Calculated properties

DD-RSH-CAM gives La at the Ba position in BaTe₂F₁₀ (C2/c) a transition level (-/+) above Ev of 5.98 eV and a transition level (-/+) below Ec of 3.09 eV.

r²SCAN with HSE06 band edges predicts that F at the O position in Y₄Si₂O₇S₃ (I4₁/amd) (site multiplicity 16, Wyckoff letter h, frac. coords 0 0.02 0.17) has a transition level (-/+) above Ev of 3.29 eV and a transition level (-/+) below Ec of 0.24 eV.

hybrid DFT (HSE06) gives Sr on K's site in K2Te (Fm-3m) a donor level (0/+) above Ev of 2.85 eV and a donor level (0/+) below Ec of 0.14 eV.

r²SCAN+rVV10 with HSE06 band edges gives Al at the Ge position in Cu₂HgGeTe₂Se₂ (C2) an acceptor level (-/0) above Ev of 0.06 eV and an acceptor level (-/0) below Ec of 0.36 eV.

r²SCAN with HSE06 band edges gives N at the O position in LiCuO (I4/mmm) an acceptor level (-/0) above Ev of 1.18 eV and an acceptor level (-/0) below Ec of 1.11 eV.

hybrid DFT (HSE06) gives Co at the Mg position in CaMg₂As₂ (P3̄m1) an acceptor level (-/0) above Ev of 1.27 eV and an acceptor level (-/0) below Ec of 0.64 eV.

r²SCAN with HSE06 band edges predicts that H vacancy in LiCa7Ge3H3 (Pnma) (site 4c at 0.25 0.25 0.04) has a donor level (0/+) above Ev of 0.46 eV, a donor level (0/+) below Ec of 0.78 eV, an acceptor level (-/0) above Ev of 1.19 eV and an acceptor level (-/0) below Ec of 0.05 eV.

r²SCAN with HSE06 band edges predicts that Mg at the Zr position in ferroelectric orthorhombic zirconium dioxide (remark: further charges may be stable) has a transition level (2-/0) above Ev of 1.29 eV and a transition level (2-/0) below Ec of 4.21 eV.

r²SCAN with HSE06 band edges predicts that Pr at the In position in InAlN₂ (Pmc2₁) (remark: 4f levels left out) has a donor level (0/+) above Ev of 0.16 eV and a donor level (0/+) below Ec of 2.34 eV.

DD-RSH-CAM predicts that a Cd-on-Te antisite in MgCd₃Te₄ (P4̄3m) (remark: further charges may be stable) has a transition level (0/2+) above Ev of 1.41 eV, a transition level (0/2+) below Ec of 1.05 eV, an acceptor level (-/0) above Ev of 2.29 eV and an acceptor level (-/0) below Ec of 0.18 eV.

r²SCAN with HSE06 band edges gives C on P's site in Sr3Ga2P4 (C2/c) (site 8f at 0.16 0.08 0.58) an acceptor level (-/0) above Ev of 0.28 eV and an acceptor level (-/0) below Ec of 1.49 eV.

DD-RSH-CAM predicts that a H interstitial in Cd₃O₂S (Cc) has a donor level (0/+) above Ev of 1.56 eV and a donor level (0/+) below Ec of 0.01 eV.